First-principles data

According to PBEsol+DMFT, a (0001)-oriented slab of MgFe₆Ge₄ (~13 Å thick, indexed on the ordered crystal's axes, outermost Ge replaced by Si) has an electronic heat capacity coefficient γ of 214.1 mJ/(mol K²).
According to PBEsol+DMFT, ZrTiAs₂Se₂ (Imm2) has an electronic heat capacity coefficient γ of 1.884 mJ/(mol K²).
According to PBEsol+DMFT, a (100) slab of VWMoGe₆ (Fmm2) (4.6 Å thick film) has an electronic heat capacity coefficient γ of 14.895 mJ/(mol K²).
According to PBEsol+DMFT, FePdNi₂B₂ (Fmm2) has an electronic heat capacity coefficient γ of 22.368 mJ/(mol K²).
At the PBEsol+DMFT level, Sc₃Pd₂Hg (P4/mmm) (at the lattice parameters of Sc₃Cu₂Hg) shows an electronic heat capacity coefficient γ of 11.742 mJ/(mol K²).
At the PBEsol+DMFT level, W₂MoCrN₄ (P6̄m2) shows an electronic heat capacity coefficient γ of 15.320 mJ/(mol K²).
According to PBEsol+DMFT, the (110) surface of ScTa4Fe5 (P4/mmm) (4.3 Å film) has an electronic heat capacity coefficient γ of 36.20 mJ/(mol K²).
At the PBEsol+DMFT level, Zr₃Co₂Ga₃ (P6̄2m) ([11̄00], [0001] shear strain component = +2.25%) shows an electronic heat capacity coefficient γ of 12.688 mJ/(mol K²).